Crystal  Symmetry  Method  Remark  Result
Rb2Zr6O13  C2/m, monoclinic  r²SCAN  -  unit-cell volume (Z = 2) 667.8 Å³
Nb6GaTe  Pm-3, cubic  PBEsol  -  unit-cell volume (Z = 1) 138.7 Å³
Sc4Ga3N7  Immm, orthorhombic  PBEsol  -  unit-cell volume (Z = 2) 292.6 Å³
Ag15Hg2Al15O32  C2/m, monoclinic  r²SCAN  -  unit-cell volume 1445 Å³; number of atoms in the cell 128
6H-SiC  P63mc, hexagonal  r2SCAN+D4  -  unit-cell volume (Z = 6) 123.1 Å³
CaLa4Ru2  P21/m, monoclinic  r²SCAN  -  unit-cell volume 445.5 Å³; number of atoms in the cell 14
MnFeNi2  Pmmm, orthorhombic  MEAM (force field)  doubtful: it relaxed to a cell whose proportions differ from the given one's by over 8%  unit-cell volume (Z = 1) 46.40 Å³
InBNAs  P3m1  LDA  -  unit-cell volume 111.5 Å³; number of formula units Z 2
W3Al  Immm  PET-MAD-S 1.6 (machine-learned potential)  -  unit-cell volume (8 atoms) 125.2 Å³
NaScBi2Sb2  Amm2  PBE  -  unit-cell volume (Z = 2) 338.9 Å³
AgCu2Al3In  Amm2, orthorhombic  r²SCAN  -  unit-cell volume (Z = 4) 444.8 Å³; volume per atom 15.88 Å³
TiSiO4  C2, monoclinic  PBEsol  -  unit-cell volume (36 atoms) 536.6 Å³